Task: estimate the r²SCAN+rVV10 result for BNH2F2 [Cmc2_1].
Answer: conventional cell volume 181.4 Å³ and number of formula units Z 4

Q: What does MACE-MPA-0 (machine-learned potential) give for BiPbO2 [P63/mmc]?
A: The conventional cell volume is 162.3 Å³, the number of formula units Z is 2 and the volume per atom is 20.28 Å³.

Task: estimate the r²SCAN result for WAlSe4 [Cmmm].
Answer: conventional cell volume (Z = 2) 269.7 Å³

Task: estimate the PBEsol result for WPN3 [Amm2].
Answer: conventional cell volume (10 atoms) 133.2 Å³ and volume per atom 13.32 Å³

Task: estimate the PBE result for PbCaZrTiO6 [F-43m].
Answer: conventional cell volume 528.9 Å³, number of formula units Z 4 and volume per atom 13.22 Å³

Task: estimate the r²SCAN+D3(BJ)-ATM result for BaAgCu [P-6m2].
Answer: conventional cell volume (3 atoms) 80.16 Å³ and volume per atom 26.72 Å³

Task: estimate the r²SCAN+rVV10 result for InHf4S8 [R-3m].
Answer: conventional cell volume (hexagonal axes, 39 atoms) 989.0 Å³

Q: What does optB86b-vdW give for GeTe [P63mc]?
A: The conventional cell volume is 223.5 Å³ and the number of atoms in the cell is 8.

Task: estimate the r²SCAN result for Rb2MoOBr5 [I4mm].
Answer: conventional cell volume 578.0 Å³, number of atoms in the cell 18 and volume per atom 32.11 Å³

Task: estimate the PBE result for Ga2AlP3 [P3m1].
Answer: conventional cell volume 127.1 Å³ and number of formula units Z 1

Task: estimate the r²SCAN+rVV10 result for Ca5Ni13Ga2 [P-3m1].
Answer: conventional cell volume 336.6 Å³ and number of formula units Z 1

Task: estimate the r²SCAN result for lanthanum chromite [Imma].
Answer: conventional cell volume (20 atoms) 234.1 Å³ and volume per atom 11.71 Å³